DFT results

When an interstitial Pt atom in amorphous La<sub>2</sub>Si<sub>2</sub>O<sub>7</sub> is calculated with hybrid DFT (HSE06) (remark: this method missed its lab check; a learned potential made the glass; often inside a band), the standard deviation over sites of the vertical level above valence band (charge +2 to +3) is 0.19 eV.
When C9H10EuN3O9 [P-1] is calculated with r2SCAN+rVV10, the elastic constant (C44) is 12.1 GPa, the elastic constant (C55) is 13.5 GPa, the elastic constant (C66) is 17.1 GPa, the elastic constant (C14) is 4.1 GPa, the elastic constant (C15) is -7.5 GPa and the elastic constant (C16) is 13.2 GPa.